According to r2SCAN+rVV10, Ba2HgS3 (Pnma) has a vibrational entropy (50 K) of 39.0 J/(mol K), a vibrational entropy (100 K) of 97.8 J/(mol K), a vibrational entropy (200 K) of 183.0 J/(mol K), a vibrational entropy (298 K) of 238.8 J/(mol K), a vibrational entropy (600 K) of 340.8 J/(mol K) and a vibrational entropy (1000 K) of 416.4 J/(mol K). At the r²SCAN level, beta-MnSe shows a vibrational entropy (50 K) of 11.6 J/(mol K), a vibrational entropy (100 K) of 29.2 J/(mol K), a vibrational entropy (200 K) of 56.8 J/(mol K), a vibrational entropy (298 K) of 75.2 J/(mol K), a vibrational entropy (600 K) of 109.0 J/(mol K) and a vibrational entropy (1000 K) of 134.4 J/(mol K). Measurements on MnSe (α) find a standard entropy of 90.8 J/(mol K) (298.15 K, heat capacity extrapolated below 54 K, low-temperature calorimetry). According to r²SCAN, rock-salt YP has a vibrational entropy (50 K) of 3.2 J/(mol K), a vibrational entropy (100 K) of 15.0 J/(mol K), a vibrational entropy (200 K) of 39.0 J/(mol K), a vibrational entropy (298 K) of 56.4 J/(mol K), a vibrational entropy (600 K) of 89.6 J/(mol K) and a vibrational entropy (1000 K) of 114.8 J/(mol K). According to r²SCAN, Cu2MgO4 (I41/a) has a vibrational entropy (50 K) of 4.2 J/(mol K), a vibrational entropy (100 K) of 23.8 J/(mol K), a vibrational entropy (200 K) of 72.8 J/(mol K), a vibrational entropy (298 K) of 119.0 J/(mol K), a vibrational entropy (600 K) of 221.9 J/(mol K) and a vibrational entropy (1000 K) of 305.9 J/(mol K). According to r²SCAN, Rb2U2O7 (P21/c) has a vibrational entropy (50 K) of 44 J/(mol K), a vibrational entropy (100 K) of 112 J/(mol K), a vibrational entropy (200 K) of 226 J/(mol K), a vibrational entropy (298 K) of 311 J/(mol K), a vibrational entropy (600 K) of 483 J/(mol K) and a vibrational entropy (1000 K) of 618 J/(mol K). At the r²SCAN level, CuMoO4-III (P-1) shows a vibrational entropy (50 K) of 6.6 J/(mol K), a vibrational entropy (100 K) of 27.0 J/(mol K), a vibrational entropy (200 K) of 72.6 J/(mol K), a vibrational entropy (298 K) of 112.2 J/(mol K), a vibrational entropy (600 K) of 200.4 J/(mol K) and a vibrational entropy (1000 K) of 272.4 J/(mol K). In experiments on it, the standard entropy is 148.5 J/(mol K). According to r²SCAN, Ba2CaB2S6 (C2/m) has a vibrational entropy (50 K) of 45 J/(mol K), a vibrational entropy (100 K) of 123 J/(mol K), a vibrational entropy (200 K) of 246 J/(mol K), a vibrational entropy (298 K) of 333 J/(mol K), a vibrational entropy (600 K) of 506 J/(mol K) and a vibrational entropy (1000 K) of 641 J/(mol K). At the r²SCAN level, Sr2CaAlO4F (Fmmm) shows a vibrational entropy (50 K) of 12.6 J/(mol K), a vibrational entropy (100 K) of 54.0 J/(mol K), a vibrational entropy (200 K) of 138.6 J/(mol K), a vibrational entropy (298 K) of 205.2 J/(mol K), a vibrational entropy (600 K) of 343.8 J/(mol K) and a vibrational entropy (1000 K) of 453.6 J/(mol K).